compound, symmetry, system, method, lattice thermal conductivity within one 100 nm grain (a) [W/(m K)], lattice thermal conductivity within one 100 nm grain (b) [W/(m K)], lattice thermal conductivity within one 100 nm grain (c) [W/(m K)]
double perovskite Ca₂MgTeO₆, -, at 600 K, r²SCAN, 2.6, 2.6, 2.8
CuAlZrS₄, #74, at 300 K, r²SCAN, 2.1, 2.1, 1.5
barium zirconium borate (BaZr(BO₃)₂), #167, at 300 K, r²SCAN, 2.0, 2.0, 1.2
SrLaMgTaO6, Pc, at 300 K, r²SCAN, 2.4, 2.1, 2.4
gadolinium oxide fluoride (GdOF), #166, at 300 K, r²SCAN, 5.5, 5.5, 3.3
CaMg2Al2N4, Cm, at 300 K, r²SCAN, 6.0, 12, 6.4
Cu₂HgSiTe₃S, #8, at 300 K, r2SCAN+rVV10, 0.98, 0.91, 0.83
ZnNiGaO4, C2/c, at 600 K, r2SCAN+U, 6.5, 6.1, 6.5
hexagonal lithium cadmium borate, -, at 600 K, r²SCAN, 1.8, 1.8, 4.6
LiMnAs, #129, at 300 K, r²SCAN, 6.9, 6.9, 2.9
DyAsO4, I41/amd, at 300 K, r²SCAN, 6.3, 6.3, 7.8
potassium hexaiodotechnetate (K₂TcI₆), #14, at 300 K, r2SCAN+rVV10, 0.24, 0.27, 0.29